Crystal  Space group  System  Method  Result
Mn2CrSbO6(1 0 1) slab  No. 14  O-terminated, with O and O beneath  r2SCAN+U  outer atoms move out from slab middle (O) -0.24 Å
Ba5Sr4In4(0 0 1) slab  No. 87  Ba5Sr4In4-terminated, with Ba5Sr4In4 beneath  DFT (r2SCAN)  outer atoms move out from slab middle (In) -0.21 Å; outer atoms move out from slab middle (Sr) -0.19 Å
TeO2  C2/c  (010) surface, ending in Te over 2 O  r2SCAN+rVV10  outer atoms move out from slab middle (Te) 0.00 Å
Tl2CS3(1 1 -1) slab  No. 15  S-terminated, with TlS beneath  r2SCAN+rVV10  outer atoms move out from slab middle (S) -0.03 Å
Ti2MoSn  P4/mmm  (001) surface, ending in half a plane of Sn over Ti  DFT (r2SCAN)  outer atoms move out from slab middle (Sn) -0.09 Å
hcp Zn(10-11) slab  No. 194  Zn-terminated, with Zn beneath  DFT (r2SCAN)  outer atoms move out from slab middle (Zn) 0.11 Å
C6H4AgN5(1 2 2) slab  No. 2  AgCN5H3-terminated, with C5H beneath  r2SCAN+rVV10  outer atoms move out from slab middle (C) 0.06 Å; outer atoms move out from slab middle (H) 0.13 Å; outer atoms move out from slab middle (Ag) -0.46 Å
Cu3AsS4(1 1 0) slab  No. 31  CuS-terminated, with CuS and CuS beneath  DFT (r2SCAN)  outer atoms move out from slab middle (Cu) -0.57 Å; outer atoms move out from slab middle (S) 0.06 Å
SrPtSb(0001) slab  No. 187  terminated by half a layer of Sr, with PtSb beneath  r2SCAN+rVV10  outer atoms move out from slab middle (Sr) -0.47 Å
Sr3CaCu4O8(1 1 1) slab  No. 47  terminated by half a layer of SrO, with CuO, SrO, CuO and CaO beneath  DFT (r2SCAN)  outer atoms move out from slab middle (O) 0.05 Å; outer atoms move out from slab middle (Sr) 0.01 Å
YPtZn(2 1 0) slab  No. 62  Pt-terminated, with Y beneath  DFT (r2SCAN)  outer atoms move out from slab middle (Pt) -0.22 Å
Zr6CoGa2(10-10) slab  No. 189  Zr-terminated, with Ga beneath  DFT (r2SCAN)  outer atoms move out from slab middle (Zr) -0.12 Å
Li2AuGe(1 0 0) slab  No. 216  terminated by half a layer of LiAu, with LiGe beneath  DFT (r2SCAN)  outer atoms move out from slab middle (Li) 0.04 Å; outer atoms move out from slab middle (Au) -0.52 Å
Ni2CoSe4(2 0 -1) slab  No. 12  Se-terminated, with Ni beneath  DFT (r2SCAN)  outer atoms move out from slab middle (Se) 0.00 Å
RhAu2Zn3(1 0 1) slab  No. 123  Zn-terminated, with Au beneath  DFT (r2SCAN)  outer atoms move out from slab middle (Zn) -0.56 Å
In4SbAs3(1 0 0) slab  No. 215  terminated by half a layer of SbAs, with 2 In beneath  r2SCAN+rVV10  outer atoms move out from slab middle (Sb) 0.17 Å; outer atoms move out from slab middle (As) -0.04 Å
La2N2Se(1 0 1) slab  No. 15  La-terminated, with N2Se beneath  DFT (r2SCAN)  outer atoms move out from slab middle (La) -0.17 Å
MgAl2  I41/amd  (101) surface, ending in Mg over Al, Mg and Al  DFT (r2SCAN)  outer atoms move out from slab middle (Mg) -0.01 Å
Nb2Al(1 0 0) slab  No. 136  Al-terminated, with 2 Nb beneath  DFT (r2SCAN)  outer atoms move out from slab middle (Al) 0.02 Å
zavaritskite (BiOF)  -  (0 0 1) surface plane, F-terminated, with Bi beneath  DFT (r2SCAN)  outer atoms move out from slab middle (F) -0.02 Å
Y5Ge3(10-11) slab  No. 193  terminated by half a layer of Y, with Ge beneath  DFT (r2SCAN)  outer atoms move out from slab middle (Y) -0.30 Å
double perovskite Sr2ScNbO6(0 1 0) slab  No. 14  terminated by 2 O, with Sr2ScNbO2 beneath  DFT (r2SCAN)  outer atoms move out from slab middle (O) -0.31 Å
Ag3VO4  C2/c  (11-1) surface, ending in half a plane of Ag over O  DFT (r2SCAN)  outer atoms move out from slab middle (Ag) -0.28 Å
ScSn2  I41/amd  (103) surface, ending in Sn over Sn, Sn and Sc  DFT (r2SCAN)  outer atoms move out from slab middle (Sn) -0.28 Å